Computed values

crystal & space group & method & remark & result \\
\hline
rhombohedral Hg4Hf5N4 & R-3m & r2SCAN meta-GGA & - & unit cell volume (hexagonal axes, 39 atoms) 612.3 Å³ \\
InTaO4 & P-4m2 & DFT (PBEsol) & - & unit cell volume 66.91 Å³; number of atoms in the cell 6 \\
cubic FeRuSb & F-43m & r2SCAN meta-GGA & - & cell volume 216.8 Å³; number of formula units Z 4 \\
NbOIBr2 & C2 & rVV10 & - & volume of the unit cell 561.5 Å³; number of formula units Z 4 \\
orthorhombic V2Co3Ni3 & Pmmm & r2SCAN meta-GGA & - & cell volume V 87.36 Å³; number of formula units Z 1 \\
CdSiO3 & Cm & DFT (PBEsol) & - & unit cell volume (Z = 4) 220.7 Å³; volume per atom 11.04 Å³ \\
Mn4PdPtNi4 & P4/m & HSE06 hybrid DFT & doubtful: it relaxed to a cell whose proportions differ from the given one's by over 8% & unit cell volume (Z = 1) 136.4 Å³; volume per atom 13.64 Å³ \\
rhombohedral Rb2Pa(BO3)2 & R-3m & r2SCAN meta-GGA & - & unit cell volume (hexagonal axes, 33 atoms) 504.9 Å³ \\